compound, space group, system, theory, remark, result
bismuth indium telluride (BiInTe2), R3m, Sn substitutional on Bi, r2SCAN+rVV10 with HSE06 band edges, "The perfect crystal gains by a distortion that a defect or a carrier set off in another calculation, so it is probably unstable at 0 K, and these numbers are for the undistorted form", transition level above valence band (0/-1) 0.00 eV; transition level below conduction band (0/-1) 0.15 eV
Pb2TmSbO6, R-3, -, DFT-r2SCAN, -, electron Frohlich coupling 2.10; electron polaron binding 100 meV; electron polaron mass 0.63 m_e; hole Frohlich coupling 3.56; hole polaron binding 174 meV; hole polaron mass 3.2 m_e
scandium manganese rhodium silicide (ScMnRhSi2), I-4m2, -, DFT-r2SCAN, -, mean Bader charge (Sc) 1.62 e; mean Bader charge (Mn) 0.50 e; mean Bader charge (Rh) -1.22 e; mean Bader charge (Si) -0.45 e
FeC6H2O4N2·2H2O, P-1, "(110) surface plane, outermost layer 2 H, subsurface O and FeC6H2O4N2", r2SCAN+rVV10, -, moment within spheres of topmost atoms (Fe) 3.56 μB
LiCr2AsO6, R3, -, r2SCAN+U, -, hole mass (in the ab plane) 10 m_e; hole mass (along c) 5.6 m_e
ytterbium nickel silicide (YbNiSi2), Cmcm, -, DFT-r2SCAN, -, mean interband ε2 from 800 to 2500 nm 35
magnesium zinc oxide (Mg3ZnO4), Cmmm, T = 600 K, DFT-r2SCAN, -, frequency below which heat is carried (50%) 102 cm-1; frequency below which heat is carried (90%) 395 cm-1
LaHBrI, R3m, constrained to the LaFBrI lattice, DD-PBE0, -, calculated band gap 5.0 eV
calcium cobalt antimonide (CaCo2Sb2), I4/mmm, "(101) surface plane, 11.8 Å thick film", DFT-r2SCAN, -, density of states within about 0.2 eV of the Fermi level 0.432 states/eV per atom; spin polarisation near the Fermi level 7.42 %; largest spin moment on one atom 1.849 μB
cerium palladium zinc oxide (Ce2PdZnO6), R-3, -, DFT-r2SCAN, -, net magnetic moment 0.2 μB per atom
Bi2(SeO3)3 (bismuth(III) selenite), P2_1/c, Bi self-interstitial, r2SCAN with HSE06 band edges, further charges may be stable, unpaired electrons (charge +3) 0.00; unpaired electrons (charge +1) 0.00; unpaired electrons (charge -1) 0.00; unpaired electrons (charge -2) 1; unpaired electrons (charge -3) 0.00
AgZn2GaSe4, I-42m, -, DFT-r2SCAN, -, shear modulus 24 GPa; Young's modulus 63 GPa